First-principles data

Compound, Symmetry, Method, Result
SrNb2Ir2, I4/mmm, HISS, conventional cell volume (Z = 2) 208.9 Å³
trigonal Ge2Sn, No. 164, DFT (PBEsol), volume of the unit cell 160.0 Å³; number of atoms in the cell 6
rhombohedral tin(II) sulfide, No. 160, rev-vdW-DF2, "unit cell volume (hexagonal axes, 6 atoms) 147.5 Å³"
tetragonal RaBaSb, No. 139, r2SCAN+rVV10, unit-cell volume (Z = 4) 539.6 Å³